The (001) surface of CdZnSe2 in P-4m2 was studied in r2SCAN+rVV10, where its surface energy per unit area equals 0.6 J/m2.

Within DFT (r2SCAN), a (30-31) slab of BaCo2Al9 in P6/mmm, No. 191 (no spin) is found to have a surface energy per unit area of 1.4 J/m2.

A (111) slab of LuYCo4 in F-43m, No. 216 was studied in DFT (r2SCAN), where its surface energy per unit area equals 1.6 J/m2.

A (101) slab of chalcopyrite CuGaS2 in I-42d, No. 122 was studied in r2SCAN+rVV10, where its surface energy per unit area equals 0.8 J/m2.

Within DFT (r2SCAN), a (001) slab of La3YSc4O12 in Pm, No. 6 is found to have a surface energy per unit area of 1.3 J/m2.

A (113) slab of LuPt5Si in P4/mmm, No. 123 was studied in DFT (r2SCAN), where its surface energy per unit area equals 1.9 J/m2.

Within DFT (r2SCAN), a (01-12) slab of Pd2Pt in P-3m1, No. 164 is found to have a surface energy per unit area of 1.8 J/m2.

A (0001) slab of PbSiTe3 in P-31m, No. 162 was studied in r2SCAN+rVV10, where its surface energy per unit area equals 0.2 J/m2.

Within DFT (r2SCAN), the (11-21) surface of Fe2P-type Mn2P in P-62m is found to have a surface energy per unit area of 1.4 J/m2.

Within DFT (r2SCAN), the (110) surface of Ti4Nb2GaAlH2 in C2 is found to have a surface energy per unit area of 2.1 J/m2.

A (110) slab of Mn2PtPd in Pmmm, No. 47 (8.9 Å film) was studied in BLYP (remark: not the ground state; doubtful: it includes the strain energy of another functional's geometry), where its surface energy per unit area equals 0.7 J/m2.

Within DFT (r2SCAN), a (110) slab of In2Ti2O7 in C2/m, No. 12 (15.6 Å film) is found to have a surface energy per unit area of 1.1 J/m2.

Within DFT (r2SCAN), a (100) slab of Ra3GeO5 in I4/mcm, No. 140 is found to have a surface energy per unit area of 0.8 J/m2.

A (010) slab of InHBr in C2/m, No. 12 (13.1 Å film) was studied in optB88-vdW (remark: doubtful: it includes the strain energy of another functional's geometry), where its surface energy per unit area equals 0.2 J/m2.

Within r2SCAN+rVV10, a (211) slab of La4Rh3 in I-43d, No. 220 is found to have a surface energy per unit area of 1.1 J/m2.

A (100) slab of Cs3TaO4 in I-42m, No. 121 (12.2 Å film) was studied in DFT (PBEsol), where its surface energy per unit area equals 0.2 J/m2.